Computed values

Formula	Symmetry	Functional	Result
Ni6 Pt1	C2/m	MACE-MPA-0 (machine-learned potential)	unit-cell volume (Z = 2) 164.0 Å³
Bi2 Se7 Sn4	C2/m	r²SCAN+rVV10	unit cell volume (Z = 2) 739.7 Å³
Nb2 O7 Sn2	C2/m	r2SCAN	unit cell volume 314.4 Å³; number of formula units Z 2; volume per atom 14.29 Å³
B2 Ir2 Nd1	Fddd	r2SCAN	cell volume V 600.8 Å³; number of formula units Z 8; volume per atom 15.02 Å³